| crystal | system | theory | unrelaxed formation energy [eV] | change of net moment [μB] |
|---|---|---|---|---|
| C15 ScAl2 | neutral Sc monovacancy, Sc-rich | DFT-r2SCAN | 2.95 | 0.0 |